DFT results

compound  symmetry  theory  unit cell volume (Z = 1) [Å³]
YRu₂Hg₃  P6/mmm  DFT (PBEsol)  120.4